Computed values

DFT-HSE06 predicts that FeTaTe3 (P2_1/m) has an effective mass of holes mh along the highest-mass direction of 1.7 m_0, a mh* (DOS) of 1.4 m_0 and a 300 K effective density of valence-band states NV of 4.3e+19 cm⁻³.